TlSbF4 (P21/c); r²SCAN; average QTAIM charge of Tl 0.90 e; average QTAIM charge of Sb 2.23 e; average QTAIM charge of F -0.78 e
RbNiScF6 (Imma); r2SCAN+U; average QTAIM charge of Rb 0.94 e; average QTAIM charge of Ni 1.51 e; average QTAIM charge of Sc 2.25 e; average QTAIM charge of F -0.78 e
KCeSe4 (P4/nbm); r2SCAN+rVV10; average QTAIM charge of K 0.81 e; average QTAIM charge of Ce 1.78 e; average QTAIM charge of Se -0.65 e
BaEu2PdO5 (P4/mbm); r²SCAN; average QTAIM charge of Ba 1.55 e; average QTAIM charge of Eu 1.99 e; average QTAIM charge of Pd 0.78 e; average QTAIM charge of O -1.26 e
Ti3WIr2 (P4/mmm); r²SCAN; average QTAIM charge of Ti 1.42 e; average QTAIM charge of W -1.10 e; average QTAIM charge of Ir -1.59 e
Pr2Ta2O7Cl2 (C2/m); r²SCAN; average QTAIM charge of Pr 2.24 e; average QTAIM charge of Ta 3.02 e; average QTAIM charge of O -1.29 e; average QTAIM charge of Cl -0.76 e
Sr4RhPt (C2/c); r²SCAN; average QTAIM charge of Sr 1.09 e; average QTAIM charge of Rh -2.02 e; average QTAIM charge of Pt -2.35 e
La4Ce3YN8 (R-3m); r²SCAN; average QTAIM charge of La 1.71 e; average QTAIM charge of Ce 1.87 e; average QTAIM charge of Y 1.95 e; average QTAIM charge of N -1.80 e
Cu3NiSe4 (P-43m); r²SCAN; average QTAIM charge of Cu 0.49 e; average QTAIM charge of Ni 0.52 e; average QTAIM charge of Se -0.50 e
AgScSe2 (P2_12_12_1); r²SCAN; average QTAIM charge of Ag 0.36 e; average QTAIM charge of Sc 1.81 e; average QTAIM charge of Se -1.08 e
Sc2MgAl (P4/mmm); r²SCAN; average QTAIM charge of Sc 1.17 e; average QTAIM charge of Al -2.05 e
Ca2Pt9Al16 (Immm); r²SCAN; average QTAIM charge of Ca 1.43 e; average QTAIM charge of Pt -3.70 e; average QTAIM charge of Al 1.90 e
Sr4Ru6O18Cl (I23); r²SCAN; average QTAIM charge of Sr 1.68 e; average QTAIM charge of Ru 2.07 e; average QTAIM charge of Cl -0.80 e; average QTAIM charge of O -1.02 e
AcPd4H6 (P1); r²SCAN; average QTAIM charge of Ac 1.95 e; average QTAIM charge of Pd -0.15 e; average QTAIM charge of H -0.22 e
Sr3TaN3 (P6_3/m); r²SCAN; average QTAIM charge of Sr 1.43 e; average QTAIM charge of Ta 1.26 e; average QTAIM charge of N -1.85 e
AsSe6IF6 (P2/c); r2SCAN+rVV10; average QTAIM charge of As 3.26 e; average QTAIM charge of Se 0.14 e; average QTAIM charge of I 0.17 e; average QTAIM charge of F -0.71 e